Computed values

formula; space group; theory; largest instantaneous local moment along one axis by DMFT [μB]; paramagnet's largest lasting local moment along one axis by DMFT [μB]; paramagnet's gap by DMFT [eV]
calcium nickel oxide (CaNi4O6); Cmcm; PBEsol+DMFT at 600 K, paramagnetic; 1.80; 1.66; 0.0